Simulation summary

When Cd4Se3S (space group Pmm2) is calculated with r2SCAN+rVV10, the volume of the conventional unit cell is 220.1 Å³, the number of formula units Z is 1 and the volume per atom is 27.51 Å³.

When AmPd2 (space group Fd-3m) is calculated with r²SCAN, the cell volume V is 462.5 Å³ and the number of atoms in the cell is 24.

We ran PBEsol on HgCuSe2 (space group P3m1) and found that its unit cell volume (Z = 2) is 189.3 Å³ and its volume per atom is 23.66 Å³.

We ran PBEsol on Zr4N (space group Cmce) and found that its unit-cell volume is 375.9 Å³ and its number of formula units Z is 4.

When TlV2F6 (space group C2/m) is calculated with r2SCAN+U, the conventional cell volume (36 atoms) is 580.0 Å³ and the volume per atom is 16.11 Å³.

We ran PET-OMat-S (machine-learned potential) on Li10SiP2Se12 (space group P42mc) and found that its cell volume is 1139 Å³ and its number of formula units Z is 2.

When boron nitride (space group Fmm2) is calculated with rev-vdW-DF2, the unit cell volume is 71.58 Å³ and the number of atoms in the cell is 8.

When HfSeTe (space group P-3m1) is calculated with r2SCAN+D3(BJ), the unit cell volume is 167.6 Å³ and the number of atoms in the cell is 6.

We ran PBE+D3(BJ) on MgZnBr4 (space group C2/m) and found that its cell volume is 309.5 Å³ and its number of formula units Z is 2.

When Sc6Ir2In (space group Immm) is calculated with r²SCAN, the unit cell volume is 772.6 Å³ and the number of atoms in the cell is 36.

We ran r2SCAN+rVV10 on Cs2SnO2 (space group Pnma) and found that its unit cell volume is 554.4 Å³ and its number of formula units Z is 4.

When Y3ScO6 (space group Ia-3) is calculated with r²SCAN, the unit-cell volume (80 atoms) is 1132 Å³.

When ZnAl2 (space group P-3m1) is calculated with PET-OMAD-S (machine-learned potential), the unit cell volume (6 atoms) is 93.42 Å³ and the volume per atom is 15.57 Å³.

We ran PBEsol on YHg3 (space group P63/mmc) and found that its unit-cell volume is 180.1 Å³ and its number of atoms in the cell is 8.

When TaPdTe4 (space group Cm) is calculated with r2SCAN+rVV10, the conventional cell volume (12 atoms) is 320.0 Å³ and the volume per atom is 26.67 Å³.

We ran r²SCAN on SnAsTe3 (space group P21/m) and found that its volume of the conventional unit cell (Z = 2) is 322.0 Å³.

We ran MACE-MPA-0 (machine-learned potential) on NbSn2 (space group Fddd) and found that its unit cell volume is 1094 Å³, its number of formula units Z is 16 and its volume per atom is 22.79 Å³.

When V2MoB4 (space group Immm) is calculated with PET-OMat-S (machine-learned potential), the volume of the unit cell is 125.3 Å³, the number of atoms in the cell is 14 and the volume per atom is 8.952 Å³.

When CuIn3P2Se2 (space group P-4m2) is calculated with MS1, the volume of the conventional unit cell (Z = 1) is 203.2 Å³.

When In2AlAs2N (space group Imm2) is calculated with r²SCAN, the volume of the unit cell is 254.3 Å³ and the number of atoms in the cell is 12.

We ran PBE on Ba2ZrPbO6 (space group P4/mmm) and found that its unit-cell volume (Z = 1) is 157.7 Å³.

We ran r²SCAN on SrPd (space group Pnma) and found that its unit cell volume is 217.2 Å³ and its number of formula units Z is 4.

We ran r²SCAN on Li4Sm3YSe8 (space group R-3m) and found that its conventional cell volume (hexagonal axes, 48 atoms) is 1151 Å³.

When RhNiAl2 (space group Pmma) is calculated with PET-OMat-S (machine-learned potential), the unit-cell volume (Z = 2) is 102.8 Å³.

We ran r²SCAN on ZrPt2Si2 (space group Fmmm) and found that its volume of the conventional unit cell (Z = 4) is 322.0 Å³ and its volume per atom is 16.10 Å³.

When Ta2P (space group I4/mcm) is calculated with HSE06, the cell volume V is 184.7 Å³ and the number of atoms in the cell is 12.

We ran r2SCAN+rVV10 on Na4TiTeSe3 (space group Pnma) and found that its cell volume V is 1037 Å³ and its number of atoms in the cell is 36.

When BeSi3O (space group P1) is calculated with r²SCAN, the cell volume is 302.4 Å³ and the number of formula units Z is 4.

When BaCu4Se3 (space group Cmcm) is calculated with PBEsol, the conventional cell volume is 614.9 Å³ and the number of formula units Z is 4.

When Na2Al2Po3Te (space group Fmm2) is calculated with PET-MAD-S 1.6 (machine-learned potential), the unit cell volume is 1004 Å³ and the number of formula units Z is 4.

When ZrMo3Se2Te6 (space group P3m1) is calculated with r2SCAN+rVV10, the unit-cell volume (12 atoms) is 308.0 Å³.

We ran r²SCAN on HfPd5In4 (space group P4/mmm) and found that its volume of the conventional unit cell (10 atoms) is 177.1 Å³ and its volume per atom is 17.71 Å³.